{"formula": "Zr2Mn3Fe", "sg": "Ama2", "xc": "r2SCAN", "nearest neighbours (Mn–Mn) [Å]": 2.49, "nearest neighbours (Mn–Fe) [Å]": 2.54, "nearest neighbours (Zr–Fe) [Å]": 2.88}
{"formula": "Sr7ZrB6O18", "sg": "R-3", "case": "O_i defect", "xc": "r²SCAN with HSE06 band edges", "remark": "further charges may be stable", "zero phonon line (electron capture at charge -1) [eV]": 3.18, "relaxation energy (electron capture at charge -1) [eV]": 2.02, "emission peak if radiative (electron capture at charge -1) [eV]": 1.16, "emission width at 300 K (electron capture at charge -1) [eV]": 0.94}
{"formula": "C22H12N4", "sg": "P-1", "case": "S on N's site, site 2i at 0.39 0.5 0.82, in equilibrium with the phases into which the crystal would decompose", "xc": "r²SCAN+rVV10 with HSE06 band edges", "remark": "further charges may be stable", "formation energy with Fermi level at valence band top (charge 0) [eV]": 0.62, "formation energy with Fermi level at valence band top (charge -1) [eV]": 2.39}
{"formula": "NiPtSn2", "sg": "P-3m1", "xc": "WC", "calculated band gap [eV]": 0.00}